DFT results

Q: What does DFT (r2SCAN) give for FeCoNiIr (space group Pmmm)?
A: The cell volume (Z = 1) is 48.32 Å³.

Q: What does Stillinger-Weber (force field) give for Zn2SSe (space group P3m1, No. 156)?
A: The cell volume is 85.70 Å³, the number of atoms in the cell is 4 and the volume per atom is 21.43 Å³.

Task: estimate the DFT (PBEsol) result for In4PAsSb2 (space group P3m1, No. 156).
Answer: cell volume 244.8 Å³, number of atoms in the cell 8 and volume per atom 30.60 Å³

Q: What does rVV10 give for V3Fe4Ga (space group Pmmm)?
A: The cell volume (Z = 1) is 95.76 Å³.

Task: estimate the DFT (PBEsol) result for As2PN5 (space group Cm).
Answer: cell volume 169.5 Å³ and number of formula units Z 2

Task: estimate the DFT (r2SCAN) result for Sr4Ga3Al3O13 (space group P-43n, No. 218).
Answer: cell volume (Z = 2) 770.0 Å³

Task: estimate the r2SCAN+D4 result for BiGeTe3 (space group P-31m).
Answer: cell volume 344.9 Å³ and number of formula units Z 2

Q: What does DFT (PBE) give for Pt2Al3 (space group P-3m1)?
A: The cell volume is 81.40 Å³, the number of atoms in the cell is 5 and the volume per atom is 16.28 Å³.

Task: estimate the DFT (PBE) result for MgGeN2 (space group R3m).
Answer: cell volume (hexagonal axes) 147.7 Å³ and number of formula units Z 3

Task: estimate the DFT (r2SCAN) result for TiZrCN (space group P4/mmm, No. 123).
Answer: cell volume (4 atoms) 45.10 Å³

Q: What does HSE12s give for Zr2WGe2 (space group P4/mbm, No. 127)?
A: The cell volume is 175.7 Å³, the number of formula units Z is 2 and the volume per atom is 17.57 Å³.

Task: estimate the r2SCAN+U+rVV10 result for YVI5 (space group P2/c, No. 13).
Answer: cell volume 1060 Å³ and number of formula units Z 4

Task: estimate the BLYP result for Li2PbGeS4 (space group I-42m, No. 121).
Answer: cell volume 370.7 Å³ and number of atoms in the cell 16

Task: estimate the DFT (PBEsol) result for Y3O4I (space group P4/mmm, No. 123).
Answer: cell volume (8 atoms) 139.7 Å³ and volume per atom 17.47 Å³

Q: What does DFT (r2SCAN) give for Rb2AgCuF6 (space group P4/mmm)?
A: The cell volume (10 atoms) is 152.0 Å³.

Task: estimate the SevenNet-0 (machine-learned potential) result for BaCaLiMgZn2 (space group Pm, No. 6).
Answer: cell volume 318.0 Å³ and number of formula units Z 2

Q: What does DFT (PBEsol) give for Cs2MgSi (space group Cmcm, No. 63)?
A: The cell volume is 642.9 Å³ and the number of formula units Z is 4.

Task: estimate the hybrid DFT (HSE06) result for HfFe4Ag (space group F-43m).
Answer: cell volume 356.1 Å³, number of formula units Z 4 and volume per atom 14.84 Å³

Q: What does DFT (LDA) give for Mo6CuPt (space group Pm-3, No. 200)?
A: The cell volume is 115.8 Å³ and the number of formula units Z is 1.

Task: estimate the DFT (r2SCAN) result for HfOS (space group P213, No. 198).
Answer: cell volume (12 atoms) 183.4 Å³

Task: estimate the hybrid DFT (HSE06) result for AgTlInAlF6 (space group F-43m).
Answer: cell volume 634.0 Å³ and number of atoms in the cell 40

Q: What does SevenNet-0 (machine-learned potential) give for simple cubic As?
A: The cell volume is 20.32 Å³, the number of atoms in the cell is 1 and the volume per atom is 20.32 Å³.

Task: estimate the DFT (PBEsol) result for YNi2Al3 (space group P6/mmm, No. 191).
Answer: cell volume (Z = 3) 279.1 Å³

Q: What does DFT (PBEsol) give for Li2CdTe2 (space group P21/m, No. 11)?
A: The cell volume (Z = 2) is 260.2 Å³ and the volume per atom is 26.02 Å³.